Calculated properties

At the r2SCAN level, the ruthenium telluride Ru$_{3}$Te$_{8}$ (space group R$\bar{3}$) shows a magnetic moment of 0.00 μB per formula unit.
According to r2SCAN, Gd$_{2}$Ni$_{2}$Pb intermetallic (space group Cmmm) has a magnetic moment of 0.00 μB per formula unit.